First-principles data

KTl2AgF8 [Pmmm] was studied in r2SCAN meta-GGA, where its calculated smallest direct gap equals 0.44 eV and its calculated Eg^SOC equals 0.33 eV.

Within r2SCAN meta-GGA, BePO2N [Cc] is found to have a calculated smallest direct gap of 7.05 eV.

Experimentally, Mg2SnS4 (Pnma) has a band gap of 2.05 eV (orthorhombic, approximate). olivine-type Mg2SnS4 was studied in HSE06 hybrid DFT, where its calculated smallest direct gap equals 3.25 eV.

Measurements on In2S3 (β, I41/amd) find a smallest direct gap of 2.03 eV (300 K, optical) and a band gap of 2.0 eV (direct). In2S3 [Cmc21] was studied in HSE06 hybrid DFT, where its calculated smallest direct gap equals 2.32 eV and its calculated Eg^SOC equals 2.22 eV.

Within HSE06 hybrid DFT, Cs4Li2BiSb [P-6m2] is found to have a calculated smallest direct gap of 1.01 eV, a calculated Eg^SOC of 0.55 eV and a calculated smallest direct gap including spin–orbit coupling (SOC) of 0.55 eV.

AlV2O4 [I41md] was studied in HSE06 hybrid DFT, where its calculated smallest direct gap equals 1.54 eV, its mass density equals 4.58 g/cm^3 and its formation energy ΔEcp relative to the most competing phases equals -44 meV atom⁻¹.

MnGaPa2O8 [C2/m] was studied in r2SCAN meta-GGA, where its calculated smallest direct gap equals 2.20 eV and its calculated Eg^SOC equals 2.08 eV.

Within r2SCAN+U, Fe2W2O9 [Cmc21] is found to have a calculated smallest direct gap of 2.22 eV.

Within r2SCAN+rVV10, CsRu(NH3)6(ClO4)2Cl2 [R-3] is found to have a calculated smallest direct gap of 0.95 eV.

Within r2SCAN+U, K2SrUCl8 [P2/m] is found to have a calculated smallest direct gap of 1.90 eV and a calculated Eg^SOC of 1.78 eV.

GeAs4S8 [F-43m] was studied in GW (G0W0 from r2SCAN), where its calculated smallest direct gap equals 2.06 eV, its quasiparticle weight at the valence band maximum equals 0.74, its spectral weight of the quasiparticle peak at the CBM equals 0.77, its calculated Eg^SOC equals 1.47 eV and its calculated smallest direct gap including spin–orbit coupling (SOC) equals 2.05 eV.

MgGa2GeN4 [I-42m] was studied in HSE06 hybrid DFT, where its calculated smallest direct gap equals 3.40 eV.